formula & symmetry & theory & result \\
\hline
LiMgN$_{2}$H$_{18}$B$_{3}$ & P6$_{3}$/m, #176 & DFT (r2SCAN) & rms thermal displacement of N atoms parallel to c at 298 K 0.151 angstrom; u$_{rms}$,⊥c(N, 298 K) 0.189 angstrom; rms thermal displacement of H atoms parallel to c at 298 K 0.254 angstrom; u$_{rms}$,⊥c(H, 298 K) 0.254 angstrom \\
barium magnesium silicide BaMg$_{5}$Si$_{3}$ & Cmcm, #63 & DFT (r2SCAN) & rms displacement u$_{rms}$ of Si along [100] at T = 298 K 0.095 angstrom; u$_{rms}$(Si) along b at 298 K 0.110 angstrom; rms thermal displacement of Si atoms parallel to c at 298 K 0.096 angstrom \\
potassium yttrium sulfide KYS$_{2}$ & R-3m, #166 & r2SCAN+rVV10 & rms thermal displacement of K atoms parallel to c at 298 K 0.107 angstrom; u$_{rms}$,⊥c(K, 298 K) 0.123 angstrom; rms thermal displacement of Y atoms parallel to c at 298 K 0.093 angstrom; u$_{rms}$,⊥c(Y, 298 K) 0.080 angstrom; rms thermal displacement of S atoms parallel to c at 298 K 0.092 angstrom; u$_{rms}$,⊥c(S, 298 K) 0.089 angstrom \\
hafnium vanadium phosphide HfVP & Pnma, #62 & DFT (r2SCAN) & rms displacement u$_{rms}$ of P along [100] at T = 298 K 0.059 angstrom; u$_{rms}$(P) along b at 298 K 0.056 angstrom; rms thermal displacement of P atoms parallel to c at 298 K 0.062 angstrom \\
Rb$_{2}$TeSe$_{2}$ & Cmc2$_{1}$, #36 & r2SCAN+rVV10 & rms displacement u$_{rms}$ of Se along [100] at T = 298 K 0.133 angstrom; u$_{rms}$(Se) along b at 298 K 0.157 angstrom; rms thermal displacement of Se atoms parallel to c at 298 K 0.146 angstrom \\
Ca2ZrTiGe2O10 & P-1 & DFT (r2SCAN) & rms displacement u$_{rms}$ of Ti along [100] at T = 298 K 0.069 angstrom; u$_{rms}$(Ti) along b at 298 K 0.069 angstrom; rms thermal displacement of Ti atoms parallel to c at 298 K 0.065 angstrom; rms displacement u$_{rms}$ of Ge along [100] at T = 298 K 0.064 angstrom; u$_{rms}$(Ge) along b at 298 K 0.060 angstrom; rms thermal displacement of Ge atoms parallel to c at 298 K 0.072 angstrom \\
lanthanum silver oxide LaAgO$_{3}$ & Pbcm, #57 & DFT (r2SCAN) & rms displacement u$_{rms}$ of O along [100] at T = 298 K 0.093 angstrom; u$_{rms}$(O) along b at 298 K 0.090 angstrom; rms thermal displacement of O atoms parallel to c at 298 K 0.080 angstrom \\
BaSbF$_{7}$ & P-1, #2 & DFT (r2SCAN) & rms displacement u$_{rms}$ of Ba along [100] at T = 298 K 0.104 angstrom; u$_{rms}$(Ba) along b at 298 K 0.121 angstrom; rms thermal displacement of Ba atoms parallel to c at 298 K 0.118 angstrom; rms displacement u$_{rms}$ of Sb along [100] at T = 298 K 0.103 angstrom; u$_{rms}$(Sb) along b at 298 K 0.106 angstrom; rms thermal displacement of Sb atoms parallel to c at 298 K 0.106 angstrom \\
LaPS & Pnma, #62 & DFT (r2SCAN) & rms displacement u$_{rms}$ of S along [100] at T = 298 K 0.092 angstrom; u$_{rms}$(S) along b at 298 K 0.076 angstrom; rms thermal displacement of S atoms parallel to c at 298 K 0.078 angstrom \\
KMgTiCl6 & C2/c & r2SCAN+U+rVV10 & rms displacement u$_{rms}$ of K along [100] at T = 298 K 0.176 angstrom; u$_{rms}$(K) along b at 298 K 0.175 angstrom; rms thermal displacement of K atoms parallel to c at 298 K 0.149 angstrom; rms displacement u$_{rms}$ of Mg along [100] at T = 298 K 0.140 angstrom; u$_{rms}$(Mg) along b at 298 K 0.134 angstrom; rms thermal displacement of Mg atoms parallel to c at 298 K 0.200 angstrom \\
SrCaLaBiO6 & Pc & DFT (r2SCAN) & rms displacement u$_{rms}$ of Sr along [100] at T = 298 K 0.088 angstrom; u$_{rms}$(Sr) along b at 298 K 0.084 angstrom; rms thermal displacement of Sr atoms parallel to c at 298 K 0.093 angstrom; rms displacement u$_{rms}$ of Ca along [100] at T = 298 K 0.075 angstrom; u$_{rms}$(Ca) along b at 298 K 0.073 angstrom; rms thermal displacement of Ca atoms parallel to c at 298 K 0.077 angstrom \\
Cs3Sr2UTe6 & C2/m & r2SCAN+rVV10 & rms displacement u$_{rms}$ of Cs along [100] at T = 298 K 0.172 angstrom; u$_{rms}$(Cs) along b at 298 K 0.165 angstrom; rms thermal displacement of Cs atoms parallel to c at 298 K 0.146 angstrom; rms displacement u$_{rms}$ of Sr along [100] at T = 298 K 0.118 angstrom; u$_{rms}$(Sr) along b at 298 K 0.117 angstrom; rms thermal displacement of Sr atoms parallel to c at 298 K 0.136 angstrom \\
La$_{4}$SiO$_{8}$ & Pnma, #62 & DFT (r2SCAN) & rms displacement u$_{rms}$ of O along [100] at T = 298 K 0.100 angstrom; u$_{rms}$(O) along b at 298 K 0.089 angstrom; rms thermal displacement of O atoms parallel to c at 298 K 0.091 angstrom \\
AgZnGaF6 & P-31c & DFT (r2SCAN) & rms thermal displacement of Ag atoms parallel to c at 298 K 0.115 angstrom; u$_{rms}$,⊥c(Ag, 298 K) 0.137 angstrom; rms thermal displacement of Zn atoms parallel to c at 298 K 0.150 angstrom; u$_{rms}$,⊥c(Zn, 298 K) 0.104 angstrom; rms thermal displacement of Ga atoms parallel to c at 298 K 0.130 angstrom; u$_{rms}$,⊥c(Ga, 298 K) 0.100 angstrom \\
aluminum chromium molybdenum oxide AlCrMoO$_{6}$ & P4$_{2}$nm, #102 & r2SCAN+U & rms thermal displacement of Al atoms parallel to c at 298 K 0.054 angstrom; u$_{rms}$,⊥c(Al, 298 K) 0.064 angstrom; rms thermal displacement of Cr atoms parallel to c at 298 K 0.049 angstrom; u$_{rms}$,⊥c(Cr, 298 K) 0.056 angstrom; rms thermal displacement of Mo atoms parallel to c at 298 K 0.047 angstrom; u$_{rms}$,⊥c(Mo, 298 K) 0.055 angstrom \\
gamma-salt of tartar & - & DFT (r2SCAN) & rms displacement u$_{rms}$ of O along [100] at T = 298 K 0.129 angstrom; u$_{rms}$(O) along b at 298 K 0.136 angstrom; rms thermal displacement of O atoms parallel to c at 298 K 0.178 angstrom \\
strontium copper sulfide Sr$_{2}$Cu$_{2}$S$_{3}$ & C2/m, #12 & DFT (r2SCAN) & rms displacement u$_{rms}$ of S along [100] at T = 298 K 0.102 angstrom; u$_{rms}$(S) along b at 298 K 0.093 angstrom; rms thermal displacement of S atoms parallel to c at 298 K 0.104 angstrom \\
BaBe$_{2}$B$_{2}$O$_{6}$ & Fddd, #70 & DFT (r2SCAN) & rms displacement u$_{rms}$ of Ba along [100] at T = 298 K 0.100 angstrom; u$_{rms}$(Ba) along b at 298 K 0.094 angstrom; rms thermal displacement of Ba atoms parallel to c at 298 K 0.082 angstrom; rms displacement u$_{rms}$ of Be along [100] at T = 298 K 0.096 angstrom; u$_{rms}$(Be) along b at 298 K 0.082 angstrom; rms thermal displacement of Be atoms parallel to c at 298 K 0.073 angstrom \\
silver platinum rhodium oxide AgPtRhO$_{4}$ & Imma, #74 & DFT (r2SCAN) & rms displacement u$_{rms}$ of Ag along [100] at T = 298 K 0.110 angstrom; u$_{rms}$(Ag) along b at 298 K 0.099 angstrom; rms thermal displacement of Ag atoms parallel to c at 298 K 0.106 angstrom; rms displacement u$_{rms}$ of Pt along [100] at T = 298 K 0.064 angstrom; u$_{rms}$(Pt) along b at 298 K 0.058 angstrom; rms thermal displacement of Pt atoms parallel to c at 298 K 0.063 angstrom \\
cesium praseodymium silver telluride CsPr$_{2}$Ag$_{3}$Te$_{5}$ & Cmcm, #63 & r2SCAN+rVV10 & rms displacement u$_{rms}$ of Pr along [100] at T = 298 K 0.104 angstrom; u$_{rms}$(Pr) along b at 298 K 0.118 angstrom; rms thermal displacement of Pr atoms parallel to c at 298 K 0.104 angstrom; rms displacement u$_{rms}$ of Te along [100] at T = 298 K 0.110 angstrom; u$_{rms}$(Te) along b at 298 K 0.112 angstrom; rms thermal displacement of Te atoms parallel to c at 298 K 0.108 angstrom \\
manganese gallium aluminum selenide MnGaAlSe$_{4}$ & I-4, #82 & r2SCAN+rVV10 & rms thermal displacement of Se atoms parallel to c at 298 K 0.107 angstrom; u$_{rms}$,⊥c(Se, 298 K) 0.106 angstrom \\
silver magnesium indium sulfide AgMg$_{2}$InS$_{4}$ & I-42m, #121 & DFT (r2SCAN) & rms thermal displacement of S atoms parallel to c at 298 K 0.115 angstrom; u$_{rms}$,⊥c(S, 298 K) 0.113 angstrom \\
vanadium nitride V$_{8}$N & P4$_{2}$/mnm, #136 & DFT (r2SCAN) & rms thermal displacement of V atoms parallel to c at 298 K 0.066 angstrom; u$_{rms}$,⊥c(V, 298 K) 0.067 angstrom; rms thermal displacement of N atoms parallel to c at 298 K 0.064 angstrom; u$_{rms}$,⊥c(N, 298 K) 0.068 angstrom \\
Ba3Fe2RhO9 & P63mc & r2SCAN+U & rms thermal displacement of Ba atoms parallel to c at 298 K 0.086 angstrom; u$_{rms}$,⊥c(Ba, 298 K) 0.078 angstrom; rms thermal displacement of Fe atoms parallel to c at 298 K 0.065 angstrom; u$_{rms}$,⊥c(Fe, 298 K) 0.068 angstrom; rms thermal displacement of Rh atoms parallel to c at 298 K 0.057 angstrom; u$_{rms}$,⊥c(Rh, 298 K) 0.060 angstrom \\
silver tetrafluoroaurate & Fddd, #70 & DFT (r2SCAN) & rms displacement u$_{rms}$ of Ag along [100] at T = 298 K 0.107 angstrom; u$_{rms}$(Ag) along b at 298 K 0.176 angstrom; rms thermal displacement of Ag atoms parallel to c at 298 K 0.166 angstrom; rms displacement u$_{rms}$ of Au along [100] at T = 298 K 0.098 angstrom; u$_{rms}$(Au) along b at 298 K 0.119 angstrom; rms thermal displacement of Au atoms parallel to c at 298 K 0.120 angstrom \\
DyCo2Si2 & No. 139 & DFT (r2SCAN) & rms thermal displacement of Dy atoms parallel to c at 298 K 0.071 angstrom; u$_{rms}$,⊥c(Dy, 298 K) 0.062 angstrom; rms thermal displacement of Co atoms parallel to c at 298 K 0.064 angstrom; u$_{rms}$,⊥c(Co, 298 K) 0.057 angstrom; rms thermal displacement of Si atoms parallel to c at 298 K 0.065 angstrom; u$_{rms}$,⊥c(Si, 298 K) 0.062 angstrom \\
ZrBa$_{2}$Te$_{2}$S$_{2}$ & I4/mmm, #139 & r2SCAN+rVV10 & rms thermal displacement of Ba atoms parallel to c at 298 K 0.107 angstrom; u$_{rms}$,⊥c(Ba, 298 K) 0.113 angstrom; rms thermal displacement of Zr atoms parallel to c at 298 K 0.106 angstrom; u$_{rms}$,⊥c(Zr, 298 K) 0.082 angstrom; rms thermal displacement of Te atoms parallel to c at 298 K 0.088 angstrom; u$_{rms}$,⊥c(Te, 298 K) 0.119 angstrom \\
yttrium aluminum telluride YAlTe$_{2}$ & Pm, #6 & r2SCAN+rVV10 & rms displacement u$_{rms}$ of Te along [100] at T = 298 K 0.085 angstrom; u$_{rms}$(Te) along b at 298 K 0.089 angstrom; rms thermal displacement of Te atoms parallel to c at 298 K 0.087 angstrom \\
AgPd2(PO4)2 & Fddd & DFT (r2SCAN) & rms displacement u$_{rms}$ of P along [100] at T = 298 K 0.072 angstrom; u$_{rms}$(P) along b at 298 K 0.073 angstrom; rms thermal displacement of P atoms parallel to c at 298 K 0.063 angstrom; rms displacement u$_{rms}$ of O along [100] at T = 298 K 0.100 angstrom; u$_{rms}$(O) along b at 298 K 0.091 angstrom; rms thermal displacement of O atoms parallel to c at 298 K 0.092 angstrom \\
Sr3ScIrO6 & R-3c & DFT (r2SCAN) & rms thermal displacement of Sr atoms parallel to c at 298 K 0.076 angstrom; u$_{rms}$,⊥c(Sr, 298 K) 0.073 angstrom; rms thermal displacement of Sc atoms parallel to c at 298 K 0.063 angstrom; u$_{rms}$,⊥c(Sc, 298 K) 0.064 angstrom; rms thermal displacement of Ir atoms parallel to c at 298 K 0.050 angstrom; u$_{rms}$,⊥c(Ir, 298 K) 0.055 angstrom \\
magnesium iron fluoride MgFeF$_{6}$ & P-1, #2 & r2SCAN+U & rms displacement u$_{rms}$ of Mg along [100] at T = 298 K 0.100 angstrom; u$_{rms}$(Mg) along b at 298 K 0.104 angstrom; rms thermal displacement of Mg atoms parallel to c at 298 K 0.091 angstrom; rms displacement u$_{rms}$ of Fe along [100] at T = 298 K 0.086 angstrom; u$_{rms}$(Fe) along b at 298 K 0.089 angstrom; rms thermal displacement of Fe atoms parallel to c at 298 K 0.082 angstrom \\
Ag4HfTe4 & I-42m & r2SCAN+rVV10 & rms thermal displacement of Ag atoms parallel to c at 298 K 0.168 angstrom; u$_{rms}$,⊥c(Ag, 298 K) 0.174 angstrom; rms thermal displacement of Hf atoms parallel to c at 298 K 0.103 angstrom; u$_{rms}$,⊥c(Hf, 298 K) 0.102 angstrom; rms thermal displacement of Te atoms parallel to c at 298 K 0.147 angstrom; u$_{rms}$,⊥c(Te, 298 K) 0.143 angstrom \\